[HSE] trigonal PbAl2Si2O8 (P-3, #147): calculated band gap Eg = 5.73 eV